Computed values

Formula & Space group & Functional & Result \\
\hline
Li3InRh2O6 & C2/m & r2SCAN & cell volume 237.6 Å³; number of atoms in the cell 24; volume per atom 9.900 Å³ \\
ScGe & Cmcm & PBEsol & cell volume V (Z = 4) 148.5 Å³ \\
FeMgO2 & P4/mmm, tetragonal & PET-OMat-S (machine-learned potential) & unit cell volume 44.85 Å³; number of atoms in the cell 4 \\
MoSi6W2 & C222, orthorhombic & PBEsol & unit-cell volume (Z = 2) 239.4 Å³ \\
Au4Hf & I4/m, tetragonal & HISS & cell volume V (10 atoms) 177.1 Å³; volume per atom 17.71 Å³ \\
In4NP3 & R3m, rhombohedral & PET-OMat-S (machine-learned potential) & unit-cell volume (hexagonal axes, Z = 3) 569.8 Å³; volume per atom 23.74 Å³ \\
tellurium(II) oxide & P2_1, monoclinic & r²SCAN+rVV10 & unit-cell volume 1439 Å³; number of atoms in the cell 72; volume per atom 19.98 Å³ \\
Mg2NSc6 & Fm-3m, cubic & HSE06 & cell volume V 762.8 Å³; number of formula units Z 4 \\
CSi2 & C2/m, monoclinic & r2SCAN & cell volume 159.5 Å³; number of atoms in the cell 12; volume per atom 13.29 Å³ \\
Ag2GaInO4 & P-3m1, trigonal & r2SCAN & volume of the conventional unit cell 106.6 Å³; number of atoms in the cell 8; volume per atom 13.33 Å³ \\
HgO4Te & C2/c, monoclinic & r2SCAN & unit cell volume 358.1 Å³; number of atoms in the cell 24 \\
CaMgO2 & Pmmn, orthorhombic & PBEsol & volume of the conventional unit cell (Z = 2) 92.18 Å³ \\
CaTi2O5 & C2 & PBEsol & volume of the conventional unit cell (Z = 6) 563.5 Å³ \\
BrIP2Sr4 & R-3m, rhombohedral & PET-OMat-S (machine-learned potential) & unit cell volume (hexagonal axes, 24 atoms) 811.8 Å³ \\
Mg2C3 & Pnnm & PET-OMat-S (machine-learned potential) & unit cell volume 128.6 Å³; number of formula units Z 2 \\
HfIrSn & P-62m & r2SCAN & cell volume V (9 atoms) 170.7 Å³ \\